Formula; Space group; Theory; Result
LaPdAg; #62; r²SCAN; "interband ε2 (0.5 eV) 71; interband ε2 (0.75 eV) 48; interband ε2 (1 eV) 32; interband ε2 (1.25 eV) 22; interband ε2 (1.5 eV) 17; interband ε2 (2 eV) 13"
Y4CuGa12; #229; r²SCAN; "interband ε2 (0.5 eV) 104; interband ε2 (0.75 eV) 66; interband ε2 (1 eV) 66; interband ε2 (1.25 eV) 50; interband ε2 (1.5 eV) 41; interband ε2 (2 eV) 33"
SrAg2Al2; #129; r²SCAN; "interband ε2 (3 eV) 4.4; interband ε2 (5 eV) 4.2"
LaPd4Sn12; #204; r²SCAN; "interband ε2 (3 eV) 14; interband ε2 (5 eV) 4.9"
La2Pd4Sn3Ge; #115; r²SCAN; "interband ε2 (0.5 eV) 76; interband ε2 (0.75 eV) 37; interband ε2 (1 eV) 25; interband ε2 (1.25 eV) 20; interband ε2 (1.5 eV) 16; interband ε2 (2 eV) 13"
Sc5NiPt4; #123; r²SCAN; "interband ε2 (0.5 eV) 13; interband ε2 (0.75 eV) 7.3; interband ε2 (1 eV) 11; interband ε2 (1.25 eV) 7.7; interband ε2 (1.5 eV) 7.1; interband ε2 (2 eV) 6.5"
Ca2RhCuSn4; Amm2; r²SCAN; "interband ε2 (0.5 eV) 45; interband ε2 (0.75 eV) 30; interband ε2 (1 eV) 27; interband ε2 (1.25 eV) 22; interband ε2 (1.5 eV) 19; interband ε2 (2 eV) 16"
P; Pmna; r2SCAN+rVV10; "interband ε2 (0.5 eV) 3.3; interband ε2 (0.75 eV) 2.3; interband ε2 (1 eV) 1.9; interband ε2 (1.25 eV) 1.8; interband ε2 (1.5 eV) 1.7; interband ε2 (2 eV) 3.0"
MnRhAl2; #123; r²SCAN; "interband ε2 (0.5 eV) 57; interband ε2 (0.75 eV) 50; interband ε2 (1 eV) 48; interband ε2 (1.25 eV) 31; interband ε2 (1.5 eV) 22; interband ε2 (2 eV) 19"
ZrTaSb; I4/mmm; r²SCAN; "interband ε2 (0.5 eV) 39; interband ε2 (0.75 eV) 29; interband ε2 (1 eV) 34; interband ε2 (1.25 eV) 28; interband ε2 (1.5 eV) 23; interband ε2 (2 eV) 25"
La3Sb2Te; #71; r2SCAN+rVV10; "interband ε2 (3 eV) 9.9; interband ε2 (5 eV) 8.8"
Mg2Rh3Te; #164; r²SCAN; "interband ε2 (0.5 eV) 41; interband ε2 (0.75 eV) 36; interband ε2 (1 eV) 30; interband ε2 (1.25 eV) 28; interband ε2 (1.5 eV) 25; interband ε2 (2 eV) 19"
SrCa2PdN; #123; r²SCAN; "interband ε2 (0.5 eV) 4.7; interband ε2 (0.75 eV) 3.1; interband ε2 (1 eV) 1.9; interband ε2 (1.25 eV) 1.6; interband ε2 (1.5 eV) 2.5; interband ε2 (2 eV) 10"
Sr2Ca4Bi3F2; #139; r2SCAN+rVV10; "interband ε2 (0.5 eV) 9.7; interband ε2 (0.75 eV) 4.0; interband ε2 (1 eV) 4.2; interband ε2 (1.25 eV) 4.6; interband ε2 (1.5 eV) 1.8; interband ε2 (2 eV) 1.1"
LaZrIr; P4/nmm; r²SCAN; "interband ε2 (3 eV) 17; interband ε2 (5 eV) 11"
La2Ag2GeSi; P-6m2; r²SCAN; "interband ε2 (3 eV) 11; interband ε2 (5 eV) 8.2"
Mo2AlSi3; #99; r²SCAN; "interband ε2 (3 eV) 17; interband ε2 (5 eV) 20"
pentlandite-type Co8PdS8; -; r²SCAN; "interband ε2 (0.5 eV) 53; interband ε2 (0.75 eV) 57; interband ε2 (1 eV) 39; interband ε2 (1.25 eV) 33; interband ε2 (1.5 eV) 25; interband ε2 (2 eV) 22"
RbNbNiS3; #11; r²SCAN; "interband ε2 (3 eV) 7.8; interband ε2 (5 eV) 4.6"
Pt5Al2Ge; #55; r²SCAN; "interband ε2 (3 eV) 14; interband ε2 (5 eV) 7.7"
YPd2Ag3; #191; r²SCAN; "interband ε2 (0.5 eV) 84; interband ε2 (0.75 eV) 60; interband ε2 (1 eV) 30; interband ε2 (1.25 eV) 17; interband ε2 (1.5 eV) 9.9; interband ε2 (2 eV) 8.7"
La3BiS2; #164; r2SCAN+rVV10; "interband ε2 (3 eV) 7.2; interband ε2 (5 eV) 5.8"
Ba2LaIn2Sb4; C2/m; r2SCAN+rVV10; "interband ε2 (3 eV) 16; interband ε2 (5 eV) 8.2"
Rh4Pt3Sn; #12; r²SCAN; "interband ε2 (3 eV) 14; interband ε2 (5 eV) 6.0"